Simulation summary

formula & space group & system & theory & Sommerfeld constant [mJ/(mol K²)] \\
\hline
tetragonal Ni4La2P3 & I-4m2 & (100) surface plane, slab thickness = 3.9 Å & PBEsol+DMFT & 31.563 \\
orthorhombic dicobalt carbide (Co2C) & Pnnm & - & PBEsol+DMFT & 9.216 \\
TiZr2Zn3 & P4/mmm & - & PBEsol+DMFT & 2.970 \\
Ti2W2C3 & C2/m & (001) surface, 10.3 Å film & PBEsol+DMFT & 9.233 \\
orthorhombic TiHfSi2 & Amm2 & - & PBEsol+DMFT & 3.076 \\
cubic SnCo4Zr & F-43m & - & PBEsol+DMFT & 30.420 \\
Cu2Al5 & - & (101) film, about 8 Å thick, with Ni for the outermost Cu & PBEsol+DMFT & 7.035 \\
Ti4FeAl5 & P4/mmm & - & PBEsol+DMFT & 26.91 \\
orthorhombic Cu3PtCo3 & Imm2 & - & PBEsol+DMFT & 108.85 \\
cubic AlCr6Ge & Pm-3 & - & PBEsol+DMFT & 19.352 \\
Co2Al2GaSi & Imma & - & PBEsol+DMFT & 11.748 \\
hexagonal Co3Ir3W2 & P-6m2 & biaxially strained by +1.5% in the (11-20) plane & PBEsol+DMFT & 26.968 \\
cubic PtNi3Si8 & Pm-3m & - & PBEsol+DMFT & 5.98 \\
cubic CuNiTe & F-43m & biaxially strained by -2% in the (001) plane & PBEsol+DMFT & 4.359 \\
trigonal V2SnS5Te & P3m1 & - & PBEsol+DMFT & 41.868 \\
cubic GaCuIrTi & F-43m & - & PBEsol+DMFT & 8.276 \\
cubic RuLaNaCsO6 & F-43m & - & PBEsol+DMFT & 25.35 \\
Nb2CoSb & P21/m & - & PBEsol+DMFT & 20.792 \\
tetragonal NiCo2Rh & I4/mmm & (100) surface plane, slab thickness = 7.1 Å & PBEsol+DMFT & 85.68 \\
TaRu4Ge3 & I4/mmm & - & PBEsol+DMFT & 13.344 \\
monoclinic Ni2Co3Ru2 & Cm & - & PBEsol+DMFT & 54.033 \\
trigonal Ni3Pd3Co4 & P3m1 & - & PBEsol+DMFT & 238.7 \\
tetragonal Pt3Ti2Ca & P4/mmm & - & PBEsol+DMFT & 16.584 \\
rhombohedral NiPd2Co2 & R3m & - & PBEsol+DMFT & 90.10 \\